According to HSE06+BSE, ordered BeBr₁.₅I₀.₂₅Cl₀.₂₅ in #1 has a binding energy of the lowest direct exciton of 1.459 eV and a refractive index at 589 nm with excitons of 1.909.